Ta<sub>13</sub>Nb<sub>3</sub> (Amm2) was studied in r2SCAN meta-GGA, where its absorption of a small sphere in water (400 to 700 nm) equals 18 μm²/μm³ and its absorption of a small sphere in water (700 to 1350 nm) equals 3.7 μm²/μm³. In<sub>6</sub>SnBi<sub>2</sub> (Amm2) was studied in r2SCAN+rVV10, where its absorption of a small sphere in water (400 to 700 nm) equals 7.6 μm²/μm³ and its absorption of a small sphere in water (700 to 1350 nm) equals 2.3 μm²/μm³. HfTiPd<sub>4</sub>Al<sub>2</sub> (P-6m2) was studied in r2SCAN meta-GGA, where its absorption of a small sphere in water (400 to 700 nm) equals 15 μm²/μm³ and its absorption of a small sphere in water (700 to 1350 nm) equals 5.8 μm²/μm³. Ca2Mg3Ga2 (C2/m) was studied in r2SCAN meta-GGA, where its absorption of a small sphere in water (400 to 700 nm) equals 21 μm²/μm³ and its absorption of a small sphere in water (700 to 1350 nm) equals 3.9 μm²/μm³. Within r2SCAN meta-GGA, Ag<sub>3</sub>SiS<sub>4</sub> (I-42m) is found to have an absorption of a small sphere in water (400 to 700 nm) of 2.5 μm²/μm³ and an absorption of a small sphere in water (700 to 1350 nm) of 18 μm²/μm³. Within r2SCAN meta-GGA, ScHfZnAl (P4mm) is found to have an absorption of a small sphere in water (400 to 700 nm) of 13 μm²/μm³ and an absorption of a small sphere in water (700 to 1350 nm) of 3.7 μm²/μm³. Within r2SCAN+rVV10, Y<sub>3</sub>Te<sub>2</sub>S<sub>2</sub> (C2/m) is found to have an absorption of a small sphere in water (400 to 700 nm) of 7.6 μm²/μm³ and an absorption of a small sphere in water (700 to 1350 nm) of 14 μm²/μm³. La<sub>3</sub>Au<sub>4</sub>Si<sub>4</sub> (Immm) was studied in r2SCAN meta-GGA, where its absorption of a small sphere in water (400 to 700 nm) equals 13 μm²/μm³ and its absorption of a small sphere in water (700 to 1350 nm) equals 4.5 μm²/μm³. Within r2SCAN meta-GGA, LaAu2Ga3 (P6/mmm) is found to have an absorption of a small sphere in water (400 to 700 nm) of 15 μm²/μm³ and an absorption of a small sphere in water (700 to 1350 nm) of 4.2 μm²/μm³. Within r2SCAN meta-GGA, BaPt3Ge3 (Pm-3n) is found to have an absorption of a small sphere in water (400 to 700 nm) of 30 μm²/μm³ and an absorption of a small sphere in water (700 to 1350 nm) of 4.4 μm²/μm³. Hf<sub>2</sub>SnB (R-3m) was studied in r2SCAN meta-GGA, where its absorption of a small sphere in water (400 to 700 nm) equals 13 μm²/μm³ and its absorption of a small sphere in water (700 to 1350 nm) equals 4.9 μm²/μm³. Ni<sub>9</sub>Al<sub>3</sub>C (P4/mmm) was studied in r2SCAN meta-GGA, where its absorption of a small sphere in water (400 to 700 nm) equals 21 μm²/μm³ and its absorption of a small sphere in water (700 to 1350 nm) equals 3.6 μm²/μm³. Within r2SCAN meta-GGA, HfZrAg<sub>2</sub>Ge<sub>4</sub> (P4mm) is found to have an absorption of a small sphere in water (400 to 700 nm) of 14 μm²/μm³ and an absorption of a small sphere in water (700 to 1350 nm) of 4.3 μm²/μm³. ZrTi4In (Cmmm) was studied in r2SCAN meta-GGA, where its absorption of a small sphere in water (400 to 700 nm) equals 14 μm²/μm³ and its absorption of a small sphere in water (700 to 1350 nm) equals 4.0 μm²/μm³. RaCe<sub>2</sub>Mn<sub>2</sub>O<sub>7</sub> (I4/mmm) was studied in r2SCAN+U, where its absorption of a small sphere in water (400 to 700 nm) equals 8.1 μm²/μm³ and its absorption of a small sphere in water (700 to 1350 nm) equals 16 μm²/μm³. Within r2SCAN meta-GGA, Sc<sub>2</sub>NiGa<sub>8</sub> (P4/mmm) is found to have an absorption of a small sphere in water (400 to 700 nm) of 10 μm²/μm³ and an absorption of a small sphere in water (700 to 1350 nm) of 4.2 μm²/μm³. Within r2SCAN meta-GGA, Ir<sub>2</sub>Al<sub>8</sub>Ge (C2/m) is found to have an absorption of a small sphere in water (400 to 700 nm) of 7.6 μm²/μm³ and an absorption of a small sphere in water (700 to 1350 nm) of 4.1 μm²/μm³. Within r2SCAN meta-GGA, Ca5Pd6Ag (Immm) is found to have an absorption of a small sphere in water (400 to 700 nm) of 34 μm²/μm³ and an absorption of a small sphere in water (700 to 1350 nm) of 5.7 μm²/μm³. TiV3C (Pnma) was studied in r2SCAN meta-GGA, where its absorption of a small sphere in water (400 to 700 nm) equals 11 μm²/μm³ and its absorption of a small sphere in water (700 to 1350 nm) equals 4.2 μm²/μm³. Within r2SCAN meta-GGA, γ-SrRh<sub>2</sub>As<sub>2</sub> is found to have an absorption of a small sphere in water (400 to 700 nm) of 20 μm²/μm³ and an absorption of a small sphere in water (700 to 1350 nm) of 9.2 μm²/μm³. WPt<sub>3</sub> (Pmmn) was studied in r2SCAN meta-GGA, where its absorption of a small sphere in water (400 to 700 nm) equals 7.0 μm²/μm³ and its absorption of a small sphere in water (700 to 1350 nm) equals 2.9 μm²/μm³. Na<sub>2</sub>Sc<sub>2</sub>Bi<sub>2</sub>O (I4/mmm) was studied in r2SCAN meta-GGA, where its absorption of a small sphere in water (400 to 700 nm) equals 10 μm²/μm³ and its absorption of a small sphere in water (700 to 1350 nm) equals 5.2 μm²/μm³. La3RhZn (C2/m) was studied in r2SCAN meta-GGA, where its absorption of a small sphere in water (400 to 700 nm) equals 18 μm²/μm³ and its absorption of a small sphere in water (700 to 1350 nm) equals 4.5 μm²/μm³. NbPdPt2 (Pmmn) was studied in r2SCAN meta-GGA, where its absorption of a small sphere in water (400 to 700 nm) equals 7.6 μm²/μm³ and its absorption of a small sphere in water (700 to 1350 nm) equals 3.3 μm²/μm³.